Calculations on LiMg2Au (space group No. 194) with DFT-r2SCAN yield a theoretical density of 5.52 g/cm3, a ΔE vs. competing phases of 95 meV/atom, an E_coh of 2.50 eV atom⁻¹ and a D(EF) of 0.49 per eV per atom.
With DFT-r2SCAN, we obtain for LiRh (space group No. 187) a theoretical density of 6.93 g/cm3, a ΔE vs. competing phases of -27 meV/atom, an E_coh of 3.67 eV atom⁻¹ and a D(EF) of 0.38 per eV per atom.
With DFT-r2SCAN, we obtain for Ti3B6H (space group No. 146) a theoretical density of 4.42 g/cm3, an E_coh of 6.18 eV atom⁻¹ and a D(EF) of 0.237 per eV per atom.
With r2SCAN+U, we obtain for K3NiF6 (space group P21/c) a theoretical density of 3.04 g/cm3 and a ΔE vs. competing phases of 4 meV/atom.
With r2SCAN+rVV10, we obtain for KAcTc2O6 (space group No. 123) a theoretical density of 7.35 g/cm3 and an E_coh of 5.91 eV atom⁻¹.
Calculations on Li5GaO4 (space group No. 115) with DFT-r2SCAN yield a theoretical density of 2.93 g/cm3, a ΔE vs. competing phases of 47 meV/atom and an E_coh of 4.26 eV atom⁻¹.
With r2SCAN+U, we obtain for K3CrO4 (space group No. 42) a theoretical density of 2.81 g/cm3.
With DFT-PBE, we obtain for TiTcP (space group No. 62) a theoretical density of 6.89 g/cm3, a ΔE vs. competing phases of 81 meV/atom, an E_coh of 6.15 eV atom⁻¹ and a D(EF) of 0.63 per eV per atom.
With r2SCAN+D4, we obtain for AuICl2 (space group No. 12) a theoretical density of 5.38 g/cm3.
Calculations on CsAlTeSe (space group No. 71) with DFT-r2SCAN yield a theoretical density of 3.95 g/cm3 and an E_coh of 3.47 eV atom⁻¹.
With DFT-r2SCAN, we obtain for Ba5Pt2Tl (space group No. 140) a theoretical density of 7.10 g/cm3, an E_coh of 3.61 eV atom⁻¹ and a D(EF) of 0.784 per eV per atom.
Calculations on LiAgS (space group No. 36) with DFT-r2SCAN yield a theoretical density of 3.52 g/cm3 and an E_coh of 3.21 eV atom⁻¹.
Calculations on Cs6SnI2 (space group No. 225) with DFT-PBE yield a theoretical density of 2.93 g/cm3, a ΔE vs. competing phases of 231 meV/atom, an E_coh of 1.66 eV atom⁻¹ and a D(EF) of 0.31 per eV per atom.
Calculations on HfS2 (space group R-3m) with DFT-r2SCAN yield a theoretical density of 5.56 g/cm3, a ΔE vs. competing phases of -93 meV/atom and an E_coh of 5.89 eV atom⁻¹. In the lab, HfS2 (hexagonal, P-3m1) shows a density of 6.03 g/cm³ (theoretical density).
With DFT-r2SCAN, we obtain for cubic antiperovskite Ni3ZnN a theoretical density of 8.21 g/cm3, a ΔE vs. competing phases of -8 meV/atom, an E_coh of 4.22 eV atom⁻¹ and a D(EF) of 0.48 per eV per atom.
With r2SCAN+rVV10, we obtain for InGaS3 (space group No. 160) a theoretical density of 4.25 g/cm3, a ΔE vs. competing phases of 21 meV/atom and an E_coh of 3.76 eV atom⁻¹.
With r2SCAN+rVV10, we obtain for BaAgP (space group P63/mmc) a theoretical density of 5.95 g/cm3, a ΔE vs. competing phases of -62 meV/atom and an E_coh of 3.87 eV atom⁻¹.
With DFT-PBE, we obtain for CsAuBr4 (space group P21/c) a theoretical density of 4.38 g/cm3, a ΔE vs. competing phases of -24 meV/atom and an E_coh of 2.35 eV atom⁻¹.
With DFT-r2SCAN, we obtain for Sc2NH (space group No. 166) a theoretical density of 3.73 g/cm3, an E_coh of 5.06 eV atom⁻¹ and a D(EF) of 0.50 per eV per atom.
Calculations on EuTl2Sb2 (space group No. 164) with DFT-r2SCAN yield a theoretical density of 7.98 g/cm3, a ΔE vs. competing phases of 105 meV/atom, an E_coh of 2.69 eV atom⁻¹ and a D(EF) of 0.45 per eV per atom.
Calculations on MgPo6Te2 (space group No. 129) with DFT-r2SCAN yield a theoretical density of 7.58 g/cm3, an E_coh of 2.31 eV atom⁻¹ and a D(EF) of 0.431 per eV per atom.
Calculations on Na2MgSi (space group P63/mmc) with DFT-r2SCAN yield a theoretical density of 1.75 g/cm3, a ΔE vs. competing phases of 1 meV/atom and an E_coh of 2.23 eV atom⁻¹.
Calculations on Pt2ZrSi (space group No. 63) with DFT-r2SCAN yield a theoretical density of 13.13 g/cm3, a ΔE vs. competing phases of 0 meV/atom, an E_coh of 6.57 eV atom⁻¹ and a D(EF) of 0.37 per eV per atom.
With DFT-PBE, we obtain for NiPS (space group No. 198) a theoretical density of 4.73 g/cm3, a ΔE vs. competing phases of 17 meV/atom, an E_coh of 4.14 eV atom⁻¹ and a D(EF) of 0.58 per eV per atom.